Computed values

Task: estimate the r2SCAN+rVV10 result for GeTeS in Pmmn.
Answer: density ρ 4.72 g/cm^3, decomposition energy ΔEd (compound minus competing phases) 115 meV/atom, cohesive energy per atom 3.32 eV atom⁻¹ and DOS at EF 0.29 per eV per atom
Measurements on GeTeS (β) find a density of 4.7 g/cm³ (after shock compression).

Q: What does DFT-r2SCAN give for copper magnesium gallium selenide (CuMg2GaSe4) in I-42m, #121?
A: The first-neighbor distance r(Ga–Se) is 2.43 Å, the first-neighbor distance r(Cu–Se) is 2.46 Å and the first-neighbor distance r(Mg–Se) is 2.56 Å.

Q: What does DFT-r2SCAN give for Cs2CdCr4O14·2H2O in P-1, #2?
A: The 2p-projected electron count per O site in the occupied bands is 4.7, the occupied O 2p band center relative to the valence band maximum is -2.09 eV, the 1s-projected electron count per H site in the occupied bands is 0.3 and the occupied H 1s band center relative to the valence band maximum is -6.48 eV.

Q: What does r2SCAN with HSE06 band edges give for a native Mg interstitial (Mg_i) in cubic perovskite potassium magnesium fluoride (remark: further charges may be stable)?
A: The zero-phonon energy for hole capture at a centre of charge +1 is 7.32 eV, the Franck-Condon shift dFC for capture of a hole by a center of charge +1 is 1.77 eV, the avg. phonon energy (h⁺ capture at q = +1) is 42 meV, the lower bound on the Huang–Rhys factor S for hole capture in charge state +1 is 41.9, the classical barrier ΔEb for non-radiative hole capture in the +1 charge state is 4.36 eV and the emission peak energy for radiative hole capture in charge state +1 is 5.55 eV.